DFT results

CdGa4Sb4S in R3m was studied in r2SCANh, where its theoretical bandgap energy equals 0.82 eV.
Within r2SCAN+U, NaBiMnF6 in P-31c is found to have a Bi quadrupolar coupling magnitude of 8.20 MHz, a highest Bi NQR frequency of 1.36 MHz, an electric field gradient Vzz at Mn of 0.64 ×10²¹ V/m², a ηQ(Mn) of 0.00, a Mn quadrupolar coupling magnitude of 5.08 MHz and a highest Mn NQR frequency of 1.53 MHz.
silver cyanide in R3m was studied in r2SCAN+SOC, where its spin splitting of the valence band equals 0.00 meV, its conduction-band spin splitting equals 0.00 meV and its conduction-band spin-splitting coefficient α equals 0.07 eV Å.
Within r²SCAN, scandium hafnium zirconium nitride (Sc4Hf3ZrN8) in R-3m is found to have a plasma energy ħω_p of 6.32 eV, a Fermi-surface rms average of vF of 8.86 ×10⁵ m/s, a resistivity–mean free path product (ρλ) of 11.3 ×10⁻¹⁶ Ω m², a minimum plasma energy ħω_p of 6.21 eV, a largest principal plasma frequency of 6.38 eV and a ρλ product along the best axis of 11.2 ×10⁻¹⁶ Ω m².
Within HSE06, potassium cobalt selenide (K2CoSe2) in Ibam is found to have a theoretical smallest direct gap of 3.47 eV.
Within r²SCAN, BaAgO2 in P4/mmm is found to have a R(450 nm) of 13 %, a R(550 nm) of 23 %, a R(633 nm) of 44 % and a R(650 nm) of 46 %.
Au substituting for Fe in Fe4PtPd in F-43m (1 in 16) was studied in PBEsol, where its ΔE_sub equals 1.26 eV.
Within r²SCAN, AgCu2PS4 in I-42m is found to have a refractive index for light polarized perpendicular to the c axis of 2.832 and a n (E ∥ c) of 2.831.